Calculated properties

Q: What does r2SCAN give for tetragonal BaBe2N2 (I4/mcm)?
A: The magnetic moment per formula unit is 0.00 μB.

Q: What does r²SCAN+rVV10 give for tetragonal ThGeTe (I4/mmm)?
A: The magnetic moment is 0.00 μB per formula unit.

Q: What does r²SCAN+U give for orthorhombic CuO (cupric oxide) (Pbam)?
A: The net magnetic moment is 0.00 μB per formula unit.

Task: estimate the PBE+U result for Ca2VNbO6 (P21/m).
Answer: net moment per formula unit 0.00 μB

Q: What does r²SCAN+rVV10 give for Lu2IrIn (Fm-3m)?
A: The net magnetic moment is 0.00 μB per formula unit.

Q: What does r²SCANh give for triclinic Ag16SnSi7S24 (P1)?
A: The total magnetic moment per formula unit is 0.00 μB.

Q: What does r2SCAN give for Ba4NpTa3O12 (Im-3m)?
A: The total magnetic moment is 0.00 μB/formula unit.

Q: What does r2SCAN give for orthorhombic ScNi3Si2 (Pmmn)?
A: The net magnetic moment is 0.00 μB per formula unit.

Q: What does r2SCAN give for CuSbTe2 (P3m1)?
A: The net magnetic moment is 0.00 μB per formula unit.

Q: What does r2SCAN give for monoclinic Sr3LaScAs4 (P2_1/m)?
A: The magnetic moment is 0.00 μB per formula unit.

Task: estimate the HSE06 result for Ta3CrMo2Co3Pt3 (P-1) (remark: doubtful: it relaxed to a cell whose proportions differ from the given one's by over 8%; another spin order may be lower).
Answer: net magnetic moment 7.38 μB per formula unit

Q: What does r2SCAN give for monoclinic Li5Cd4Al2VS12 (Pm)?
A: The net magnetic moment is 0.00 μB per formula unit.

Task: estimate the PBEsol result for rhombohedral CrFe5Pt (R3m) (remark: another spin order may be lower).
Answer: magnetic moment 10.32 μB per formula unit

Task: estimate the r2SCAN result for orthorhombic ErPd2Ge (Pnma) (remark: 4f moments left out).
Answer: magnetic moment per formula unit 0.00 μB

Task: estimate the PBE result for tetragonal Sc2HfPt5 (P4/mmm).
Answer: magnetic moment per formula unit 0.00 μB

Task: estimate the r²SCAN+rVV10 result for tetragonal Hf2TcIn (P4/mmm).
Answer: total magnetic moment 0.00 μB/formula unit

Q: What does PBE give for trigonal Nb8C4Te7 (P3m1)?
A: The total magnetic moment per formula unit is 0.00 μB.

Q: What does r²SCAN+rVV10 give for orthorhombic CsLaSiS4 (Pnma)?
A: The magnetic moment is 0.00 μB/formula unit.

Q: What does r²SCAN+rVV10 give for Tl3MnPa2S6 (C2/m)?
A: The net moment is 0.00 μB per formula unit.

Q: What does PBEsol give for rhombohedral AlNb2Mo3Co7 (R3m) (remark: another spin order may be lower)?
A: The total spin moment is 0.90 μB/formula unit.

Q: What does r²SCAN+rVV10 give for In2Al2SbAs3 (C2)?
A: The total spin moment per formula unit is 0.00 μB.

Task: estimate the HSE06 result for tetragonal Ra4Zr3TiO12 (P4/mmm).
Answer: total magnetic moment 0.00 μB/formula unit

Task: estimate the PBE+U result for tetragonal Rb5Fe2VO6 (I-42d) (remark: another spin order may be lower).
Answer: net magnetic moment per formula unit 6.01 μB

Task: estimate the r2SCAN result for orthorhombic CdMnTa2O7 (Ima2).
Answer: net moment per formula unit 0.00 μB